Calculated properties

DFT (r2SCAN) gives La4AcNi2Pd2In in P2/m, No. 10 a unit-cell volume of 257.0 Å³ and a number of formula units Z of 1.

DFT (PBE) predicts that Hf4AuMgAl6 in C2/m, No. 12 has a unit-cell volume of 428.3 Å³, a number of formula units Z of 2 and a volume per atom of 17.85 Å³.

DFT (r2SCAN) gives Ta2V4RhNi in Pm, No. 6 a unit-cell volume (Z = 1) of 113.7 Å³.

DFT (PBEsol) predicts that Pb5Se4Te in R3m has a unit-cell volume (hexagonal axes) of 1135 Å³ and a number of atoms in the cell of 30.